Simulation summary

At the r2SCAN+rVV10 level, Bi3C2La7 (Cmmm, No. 65) shows a number of electrons in occupied 5d states per La atom of 2.1, a number of electrons in occupied 4f states per La atom of 0.2, an occupied La 4f band center relative to the Fermi level of -1.66 eV, a number of electrons in occupied 2p states per C atom of 3.0, an occupied C 2p band center relative to the Fermi level of -2.13 eV and a number of electrons in occupied 6s states per Bi atom of 1.6.